Calculated properties

With r²SCAN+rVV10, we obtain for CsCaTbBr6 (P-31c, trigonal) a mn* parallel to the (001) plane of 5.9 mₑ and an electron effective mass along the c axis of 10 mₑ.

Calculations on C8H12O5 (P-1, triclinic) with r²SCAN+rVV10 yield a conduction-band effective mass at 20° from the a axis of 3.3 mₑ and an electron effective mass me* at 10° to [110] of 12 mₑ.

Calculations on Cu6GeWS8 (P63mc) with DFT (r2SCAN) yield a mn* parallel to the (001) plane of 0.50 mₑ and an electron effective mass along the c axis of 0.71 mₑ.

With r²SCAN+rVV10, we obtain for Fr2ICl (R-3m, rhombohedral) a mn* parallel to the (001) plane of 0.35 mₑ and an electron effective mass along the c axis of 0.33 mₑ.

With r²SCAN+rVV10, we obtain for RbGdSe2 (P6_3/mmc, hexagonal) a mn* parallel to the (001) plane of 0.63 mₑ and an electron effective mass along the c axis of 0.77 mₑ.

With DFT (r2SCAN), we obtain for Na2LiBe2H7 (P-42_1m, tetragonal) a mn* parallel to the (001) plane of 1.7 mₑ and an electron effective mass along the c axis of 1.1 mₑ.

With r²SCAN+rVV10, we obtain for C13H15N2O5PS (P-1, triclinic) a conduction-band effective mass at 7° from the a axis of 6.6 mₑ and a me* at 11° from the (010) plane normal of 19 mₑ.

With r²SCAN+rVV10, we obtain for K2ZnBr4 (P21/m) an electron effective mass along a direction 9° from [001] of 0.37 mₑ, an electron effective mass along b of 0.39 mₑ and a me* at 9° from the (100) plane normal of 0.44 mₑ.

With DFT (r2SCAN), we obtain for Na2Ta2SeS3 (P3m1, trigonal) a mn* parallel to the (001) plane of 0.71 mₑ and an electron effective mass along the c axis of 0.38 mₑ.

With DFT (r2SCAN), we obtain for BeGeAsP (I2_12_12_1, orthorhombic) an electron effective mass along b of 0.32 mₑ, a me* along a of 0.34 mₑ and an electron effective mass along the c axis of 0.76 mₑ.

With r²SCAN+U, we obtain for Na2MnSi2O6 (Pnnm, orthorhombic) an electron effective mass along b of 0.46 mₑ, a me* along a of 0.46 mₑ and an electron effective mass along the c axis of 0.47 mₑ.

Calculations on Pr(OH)2Cl (P21/m) with DFT (r2SCAN) yield an electron effective mass along [101] of 0.67 mₑ, an electron effective mass along b of 1.1 mₑ and an electron effective mass me* at 8° to [10−1] of 1.4 mₑ.